AM05 gives NaScAg2Cl6 (space group R3) a cell volume V (hexagonal axes, 30 atoms) of 703.6 Å³.
PET-OMat-S (machine-learned potential) gives GaYN2 (space group P-6m2) a cell volume V (4 atoms) of 59.17 Å³.
DFT (PBEsol) predicts that RhNiMg2 (space group P4/mmm) has a cell volume V of 56.50 Å³ and a number of formula units Z of 1.
r2SCAN meta-GGA gives Ru3Co (space group P-6m2) (remark: doubtful) a cell volume V of 51.74 Å³, a number of formula units Z of 1 and a volume per atom of 12.94 Å³.
r2SCAN meta-GGA gives Ba2IrPtSn4 (space group Amm2) a cell volume V (16 atoms) of 434.2 Å³.
r2SCAN+rVV10 gives Ba2LuTaO6 (space group Fm-3m) a volume of the unit cell (Z = 4) of 583.9 Å³.
CHGNet 0.3.0 (machine-learned potential) gives Ba2GaFeO4F2 (space group I4/mmm) a volume of the unit cell (20 atoms) of 272.4 Å³ and a volume per atom of 13.62 Å³.
r2SCAN+U+rVV10 predicts that CoSnWO6 (space group P-1) has a unit cell volume of 810.7 Å³ and a number of formula units Z of 8.
BEEF-vdW predicts that monoclinic TlGaSe2 has a volume of the unit cell (64 atoms) of 1971 Å³.
DFT (PBE) predicts that Y2CrNi5 (space group R3m) has a cell volume (hexagonal axes) of 1073 Å³ and a number of atoms in the cell of 72.
DFT (PBEsol) predicts that ZrCoNi5Si6 (space group Cmm2) has a unit cell volume (Z = 2) of 311.4 Å³.
SevenNet-l3i5 (machine-learned potential) predicts that CsRbSn2O3 (space group R-3m) has a cell volume (hexagonal axes, 21 atoms) of 549.7 Å³.